Within HISS, PdFeOTe (No. 129) (remark: other calculations of this phase find no net moment) is found to have a magnetic moment of 4.33 μB/formula unit.
Within r2SCAN+U, CuNi2PtO5 (P2/m) is found to have a magnetic moment of 0.50 μB/formula unit.